Computed values

r2SCAN+U predicts that Mn4(P4O13)(PO4)(P2O7) in P-1 has an elastic constant (C11) of 120 GPa, an elastic constant (C12) of 57.4 GPa, an elastic constant (C13) of 41.1 GPa, an elastic constant (C22) of 110 GPa, an elastic constant (C23) of 42.2 GPa and an elastic constant (C33) of 163 GPa.
r2SCAN meta-GGA gives RhAu4Zn5 in P4/mmm a nearest neighbours (Rh–Zn) of 2.59 Å and a nearest neighbours (Au–Zn) of 2.73 Å.